Simulation summary

Task: estimate the r2SCAN and r2SCAN+rVV10 result for Ca$_2$CdAs$_2$ [#36].
Answer: highest polar LO phonon frequency 254 cm^-1